Simulation summary

Q: What does r²SCAN+rVV10 with HSE06 band edges give for I213 Hg3S2Cl2(100) on Pm-3m BaSnO3(100)?
A: The VBO (Hg3S2Cl2 relative to BaSnO3) is 0.121 eV and the CBO (Hg3S2Cl2 relative to BaSnO3) is 0.612 eV.

Q: What does r2SCAN give for Er2(C2O4)(HPO3)2·4H2O (P-1)?
A: The wavenumber of the most intense infrared band is 3412 cm⁻¹, the IR intensity of the most intense mode is 4656 km/mol, the sum of infrared (IR) band intensities is 22836 km/mol and the highest polar longitudinal optical phonon frequency is 3700 cm⁻¹.

Task: estimate the r2SCAN result for the Ba4HfO6(01-12) surface (R-3c, #167) (outermost layer a half layer of Ba, subsurface O, from the bulk band edges).
Answer: surface ionization potential 2.54 eV

Q: What does Boltzmann equation in the hybrid HSE06 give for Sc2CuSe (Cmcm, #63) (remark: without scattering by electrons; metallic, and in good metals electrons carry most of the heat; the lattice part leaves out scattering by electrons, so may be too high)?
A: The lattice thermal conductivity anisotropy κ_max/κ_min at 300 K (HSE06) is 3.52, the HSE06 lattice thermal conductivity along the least conductive direction at 300 K is 2.64 W m-1 K-1 and the average κL at 300 K (HSE06, BTE) is 6.70 W m-1 K-1.